DFT results

Crystal & Space group & System & Method & Result \\
\hline
CeCm4O10 & I4/mmm & - & r2SCAN & theoretical band gap with SOC 0.00 eV \\
Mg2IrCu intermetallic & Fm-3m & - & r2SCAN & theoretical band gap with SOC 0.00 eV \\
Ca2Ge0.125Si0.875O4 & Pnma & random substitutional alloy & HSE06 & theoretical band gap with SOC 5.84 eV; theoretical Eg (direct) 6.02 eV; theoretical Eg bowing factor 0.31 eV \\
SrPt3Si & C2/m & - & r2SCAN & theoretical band gap with SOC 0.00 eV \\
magnesium cadmium tin selenide Mg5Cd24SnSe30 & C2 & - & HSEsol & theoretical band gap with SOC 0.90 eV; ρ 5.28 g/cc; signed distance to the hull of all other phases (positive above) 24 meV per atom \\
strontium yttrium telluride SrY4Te6 & Cmcm & - & r2SCAN+rVV10 & theoretical band gap with SOC 0.00 eV \\
Hf2RhAu intermetallic & P4/mmm & - & r2SCAN & theoretical band gap with SOC 0.00 eV \\
tantalum manganese aluminum carbide Ta3MnAl2C & Fd-3m & - & r2SCAN & theoretical band gap with SOC 0.00 eV \\
Y12Co6Pt & Im-3 & - & r2SCAN & theoretical band gap with SOC 0.00 eV \\
titanium iron telluride Ti6FeTe2 & P-62m & - & r2SCAN & theoretical band gap with SOC 0.00 eV \\
U2Cu4As5 & I4/mmm & - & r2SCAN & theoretical band gap with SOC 0.00 eV \\
ZnSnAs0.208P1.792 & I-42d & random alloy & HSE06 & theoretical band gap with SOC 1.59 eV; theoretical Eg bowing factor 0.10 eV \\
strontium calcium tin nitride SrCa6Sn3N2 & Cmmm & - & HSE06 & theoretical band gap with SOC 0.00 eV \\
Hf2CoPdCu2Al2 & P-4m2 & - & r2SCAN & theoretical band gap with SOC 0.00 eV \\
CuIn0.125B0.875S2 & I-42d & random alloy & HSE06 & theoretical band gap with SOC 2.76 eV \\
La12CuMg5Pt5TaO36 & P-1 & - & HSE06 & theoretical band gap with SOC 2.22 eV \\
CaMgAu2Al intermetallic & I-4m2 & - & r2SCAN & theoretical band gap with SOC 0.00 eV \\
aluminum tantalum sulfide AlTa4S8 & P6_3/mmc & - & HSE06 & theoretical band gap with SOC 0.00 eV \\
Hg0.629Mg0.371Te & F-43m & random substitutional alloy & HSE06 & theoretical band gap with SOC 0.81 eV; theoretical Eg bowing factor 0.50 eV \\
strontium copper gold arsenide Sr2CuAuAs2 & P-6m2 & - & r2SCAN & theoretical band gap with SOC 0.00 eV \\
Li7AgCo8C32O32 & R3m & - & HSE06 & theoretical band gap with SOC 4.21 eV \\